First-principles data

Sc2OCl in P-3m1, no. 164 by r2SCAN+rVV10 -> unit cell volume 131.4 Å³, number of formula units Z 2
BaInBi3 in Pmn2_1, no. 31 by r2SCAN+rVV10 -> unit cell volume (Z = 2) 355.8 Å³